Simulation summary

crystal; space group; functional; resistivity at 300 K (a) [μΩ cm]; resistivity at 300 K (c) [μΩ cm]
PrAl2Si2; P-3m1; r²SCAN; 13; 91
intermetallic CaBi; P63/mmc; r²SCAN; 140; 16